Simulation summary

[r2SCAN] ZrTi2Ta [P4/mmm]: free-carrier plasma energy without interband screening = 3.62 eV, lowest of the three principal unscreened plasma energies = 3.18 eV, lowest-energy plasmon = 17.73 eV, plasmonic figure of merit −ε′/ε″ at 633 nm = 0.17, solar absorptivity of the opaque material = 41 %, visible transmittance T_vis at a film thickness of 10 nm = 31 %
[r2SCAN] CdLaTl [P6_3/mmc]: free-carrier plasma energy without interband screening = 3.11 eV, lowest of the three principal unscreened plasma energies = 3.01 eV, lowest-energy plasmon = 10.34 eV, plasmonic figure of merit −ε′/ε″ at 633 nm = 0.06, solar absorptivity of the opaque material = 44 %, visible transmittance T_vis at a film thickness of 10 nm = 25 %
[r2SCAN] AgCTi3 [Cmcm]: free-carrier plasma energy without interband screening = 2.88 eV, lowest of the three principal unscreened plasma energies = 2.08 eV, lowest-energy plasmon = 13.80 eV, plasmonic figure of merit −ε′/ε″ at 633 nm = 0.06, solar absorptivity of the opaque material = 46 %, visible transmittance T_vis at a film thickness of 10 nm = 31 %
[r2SCAN] Pd8TaZn2 [C2/m]: free-carrier plasma energy without interband screening = 3.38 eV, lowest of the three principal unscreened plasma energies = 2.94 eV, plasmonic figure of merit −ε′/ε″ at 633 nm = 0.01, solar absorptivity of the opaque material = 37 %, visible transmittance T_vis at a film thickness of 10 nm = 15 %, width of the hyperbolic frequency range = 0.00 eV
[r²SCAN+rVV10] AsLa8P3S4 [R-3m]: free-carrier plasma energy without interband screening = 4.15 eV, lowest-energy plasmon = 1.56 eV, transparency window width above the plasmon energy = 0.51 eV, solar absorptivity of the opaque material = 55 %, visible transmittance T_vis at a film thickness of 10 nm = 72 %, width of the hyperbolic frequency range = 0.00 eV
[r2SCAN] In3Sr2Y [Cmmm]: free-carrier plasma energy without interband screening = 3.65 eV, lowest of the three principal unscreened plasma energies = 3.43 eV, lowest-energy plasmon = 10.97 eV, plasmonic figure of merit −ε′/ε″ at 633 nm = 0.27, solar absorptivity of the opaque material = 38 %, visible transmittance T_vis at a film thickness of 10 nm = 24 %
[r2SCAN] Ir7Rh2Y3 [R-3m]: free-carrier plasma energy without interband screening = 3.37 eV, plasmonic figure of merit −ε′/ε″ at 633 nm = 0.27, solar absorptivity of the opaque material = 34 %, visible transmittance T_vis at a film thickness of 10 nm = 15 %, width of the hyperbolic frequency range = 0.00 eV, average interband dielectric loss factor ε″ over the 800–2500 nm band = 59
[r2SCAN] Au2MgSnSr [I-4m2]: free-carrier plasma energy without interband screening = 4.96 eV, lowest-energy plasmon = 9.97 eV, plasmonic figure of merit −ε′/ε″ at 633 nm = 0.39, solar absorptivity of the opaque material = 38 %, visible transmittance T_vis at a film thickness of 10 nm = 28 %, width of the hyperbolic frequency range = 0.00 eV
[r2SCAN] IrNb14Pt [Cmmm]: free-carrier plasma energy without interband screening = 5.34 eV, lowest of the three principal unscreened plasma energies = 4.79 eV, lowest-energy plasmon = 11.36 eV, plasmonic figure of merit −ε′/ε″ at 633 nm = 0.42, solar absorptivity of the opaque material = 30 %, visible transmittance T_vis at a film thickness of 10 nm = 17 %
[r2SCAN] Ti2AuAl3 [P63/mmc]: free-carrier plasma energy without interband screening = 2.91 eV, lowest of the three principal unscreened plasma energies = 2.32 eV, lowest-energy plasmon = 17.67 eV, solar absorptivity of the opaque material = 45 %, visible transmittance T_vis at a film thickness of 10 nm = 24 %, width of the hyperbolic frequency range = 0.00 eV
[r2SCAN] Al6GaHf2 [C2/m]: free-carrier plasma energy without interband screening = 4.63 eV, lowest of the three principal unscreened plasma energies = 3.49 eV, lowest-energy plasmon = 16.53 eV, plasmonic figure of merit −ε′/ε″ at 633 nm = 0.00, solar absorptivity of the opaque material = 36 %, visible transmittance T_vis at a film thickness of 10 nm = 13 %
[r2SCAN] Ba5InMg4 [P4/mmm]: free-carrier plasma energy without interband screening = 3.23 eV, lowest of the three principal unscreened plasma energies = 2.55 eV, lowest-energy plasmon = 8.50 eV, plasmonic figure of merit −ε′/ε″ at 633 nm = 0.23, solar absorptivity of the opaque material = 41 %, visible transmittance T_vis at a film thickness of 10 nm = 36 %
[r2SCAN] PtSc2Y [Immm]: free-carrier plasma energy without interband screening = 4.24 eV, lowest of the three principal unscreened plasma energies = 3.85 eV, lowest-energy plasmon = 12.74 eV, plasmonic figure of merit −ε′/ε″ at 633 nm = 0.25, solar absorptivity of the opaque material = 42 %, visible transmittance T_vis at a film thickness of 10 nm = 32 %
[r2SCAN] InPd2RhSn2Y3 [Amm2]: free-carrier plasma energy without interband screening = 3.47 eV, lowest of the three principal unscreened plasma energies = 2.51 eV, lowest-energy plasmon = 13.81 eV, solar absorptivity of the opaque material = 50 %, visible transmittance T_vis at a film thickness of 10 nm = 25 %, width of the hyperbolic frequency range = 0.00 eV
[r2SCAN] CoSc3 [Immm]: free-carrier plasma energy without interband screening = 3.60 eV, lowest of the three principal unscreened plasma energies = 3.08 eV, lowest-energy plasmon = 7.92 eV, solar absorptivity of the opaque material = 48 %, visible transmittance T_vis at a film thickness of 10 nm = 27 %, width of the hyperbolic frequency range = 0.00 eV
[r2SCAN] AgCu3 [Imma]: free-carrier plasma energy without interband screening = 8.84 eV, lowest of the three principal unscreened plasma energies = 8.63 eV, plasmonic figure of merit −ε′/ε″ at 633 nm = 1.6, solar absorptivity of the opaque material = 18 %, visible transmittance T_vis at a film thickness of 10 nm = 44 %, width of the hyperbolic frequency range = 0.00 eV
[r2SCAN] Ti3Ir2Ga3 [P-62m]: free-carrier plasma energy without interband screening = 2.22 eV, lowest of the three principal unscreened plasma energies = 1.82 eV, lowest-energy plasmon = 14.99 eV, plasmonic figure of merit −ε′/ε″ at 633 nm = 0.14, solar absorptivity of the opaque material = 39 %, visible transmittance T_vis at a film thickness of 10 nm = 18 %
[r2SCAN] B4Ir3Ti [P6_3/m]: free-carrier plasma energy without interband screening = 2.68 eV, lowest of the three principal unscreened plasma energies = 2.20 eV, solar absorptivity of the opaque material = 48 %, visible transmittance T_vis at a film thickness of 10 nm = 20 %, width of the hyperbolic frequency range = 0.00 eV, average interband dielectric loss factor ε″ over the 800–2500 nm band = 27
[r2SCAN] Ca5InSn4 [P4/mmm]: free-carrier plasma energy without interband screening = 5.31 eV, lowest of the three principal unscreened plasma energies = 1.92 eV, lowest-energy plasmon = 12.10 eV, plasmonic figure of merit −ε′/ε″ at 633 nm = 0.97, solar absorptivity of the opaque material = 36 %, visible transmittance T_vis at a film thickness of 10 nm = 48 %
[r2SCAN] Zr8Rh [I4/mmm]: free-carrier plasma energy without interband screening = 4.16 eV, lowest of the three principal unscreened plasma energies = 3.12 eV, lowest-energy plasmon = 16.36 eV, plasmonic figure of merit −ε′/ε″ at 633 nm = 0.52, solar absorptivity of the opaque material = 34 %, visible transmittance T_vis at a film thickness of 10 nm = 28 %
[r2SCAN] CuLa2PdSi2 [P-6m2]: free-carrier plasma energy without interband screening = 3.05 eV, lowest of the three principal unscreened plasma energies = 0.76 eV, lowest-energy plasmon = 13.36 eV, plasmonic figure of merit −ε′/ε″ at 633 nm = 0.45, solar absorptivity of the opaque material = 46 %, visible transmittance T_vis at a film thickness of 10 nm = 50 %
[r2SCAN] SrMg11Zn [C2/m]: free-carrier plasma energy without interband screening = 4.54 eV, lowest of the three principal unscreened plasma energies = 4.12 eV, lowest-energy plasmon = 10.59 eV, plasmonic figure of merit −ε′/ε″ at 633 nm = 1.6, solar absorptivity of the opaque material = 17 %, visible transmittance T_vis at a film thickness of 10 nm = 23 %
[r2SCAN] PPtSc [P-6m2]: free-carrier plasma energy without interband screening = 4.41 eV, lowest of the three principal unscreened plasma energies = 4.23 eV, lowest-energy plasmon = 14.69 eV, threshold photon energy ħω_ib for interband absorption = 0.89 eV, solar absorptivity of the opaque material = 53 %, visible transmittance T_vis at a film thickness of 10 nm = 32 %
[r2SCAN] AlLa2Sc [P2_1/m]: free-carrier plasma energy without interband screening = 2.18 eV, lowest of the three principal unscreened plasma energies = 1.86 eV, lowest-energy plasmon = 12.07 eV, plasmonic figure of merit −ε′/ε″ at 633 nm = 0.17, solar absorptivity of the opaque material = 39 %, visible transmittance T_vis at a film thickness of 10 nm = 21 %
[r2SCAN] MnRhZn2 [Fm-3m]: free-carrier plasma energy without interband screening = 4.54 eV, lowest-energy plasmon = 14.06 eV, plasmonic figure of merit −ε′/ε″ at 633 nm = 0.05, solar absorptivity of the opaque material = 41 %, visible transmittance T_vis at a film thickness of 10 nm = 21 %, average interband dielectric loss factor ε″ over the 800–2500 nm band = 28
[r2SCAN] GaMg [Cmcm]: free-carrier plasma energy without interband screening = 6.67 eV, lowest of the three principal unscreened plasma energies = 4.90 eV, lowest-energy plasmon = 13.12 eV, solar absorptivity of the opaque material = 37 %, visible transmittance T_vis at a film thickness of 10 nm = 11 %, width of the hyperbolic frequency range = 0.20 eV
[r2SCAN] Ti5Pd5Pt2 [C2/m]: free-carrier plasma energy without interband screening = 2.69 eV, lowest of the three principal unscreened plasma energies = 2.11 eV, lowest-energy plasmon = 11.58 eV, solar absorptivity of the opaque material = 42 %, visible transmittance T_vis at a film thickness of 10 nm = 19 %, width of the hyperbolic frequency range = 0.00 eV
[r2SCAN] ScCu2Au [Pmmn]: free-carrier plasma energy without interband screening = 4.64 eV, lowest of the three principal unscreened plasma energies = 3.99 eV, lowest-energy plasmon = 12.44 eV, solar absorptivity of the opaque material = 42 %, visible transmittance T_vis at a film thickness of 10 nm = 32 %, width of the hyperbolic frequency range = 0.00 eV
[r²SCAN+rVV10] MgInBi2 [P4/mmm]: free-carrier plasma energy without interband screening = 7.38 eV, lowest of the three principal unscreened plasma energies = 5.87 eV, lowest-energy plasmon = 11.90 eV, plasmonic figure of merit −ε′/ε″ at 633 nm = 0.61, solar absorptivity of the opaque material = 27 %, visible transmittance T_vis at a film thickness of 10 nm = 15 %
[r²SCAN+rVV10] Ag3Ba2Bi4Ca [P-4m2]: free-carrier plasma energy without interband screening = 3.76 eV, lowest of the three principal unscreened plasma energies = 0.45 eV, lowest-energy plasmon = 10.76 eV, solar absorptivity of the opaque material = 53 %, visible transmittance T_vis at a film thickness of 10 nm = 30 %, width of the hyperbolic frequency range = 0.83 eV
[r2SCAN] CaCu6Sn6 [Immm]: free-carrier plasma energy without interband screening = 4.90 eV, lowest of the three principal unscreened plasma energies = 3.94 eV, lowest-energy plasmon = 13.84 eV, plasmonic figure of merit −ε′/ε″ at 633 nm = 0.53, solar absorptivity of the opaque material = 28 %, visible transmittance T_vis at a film thickness of 10 nm = 15 %
[r2SCAN] Li2ZnSi [P63/mmc]: free-carrier plasma energy without interband screening = 2.95 eV, lowest of the three principal unscreened plasma energies = 1.72 eV, lowest-energy plasmon = 0.89 eV, transparency window width above the plasmon energy = 0.25 eV, solar absorptivity of the opaque material = 62 %, visible transmittance T_vis at a film thickness of 10 nm = 35 %